At the DFT (LDA) level, δ2-MoN shows a cell volume V (Z = 2) of 38.65 Å³. At the DFT-PBE level, Sb8Se3Te [#156] shows a cell volume of 358.5 Å³ and a number of formula units Z of 1. According to DFT-r2SCAN, YAl2Ge2 [#164] has a volume of the unit cell (Z = 1) of 103.3 Å³. According to DFT-PBE, B2S2Te [I41md] has a conventional cell volume (20 atoms) of 341.4 Å³. At the MACE-MPA-0 (machine-learned potential) level, orthorhombic MgSnN2 shows a cell volume (16 atoms) of 229.7 Å³. At the DFT-PBEsol level, CsK2Au3Sb2 [#166] shows a unit cell volume (hexagonal axes) of 739.8 Å³, a number of formula units Z of 3 and a volume per atom of 30.82 Å³. According to MACE-MPA-0 (machine-learned potential), SiGe7 [P-43m] has a unit cell volume of 183.1 Å³ and a number of atoms in the cell of 8. According to HSEsol, Lu2BiO2 [#139] has a unit cell volume (10 atoms) of 186.3 Å³.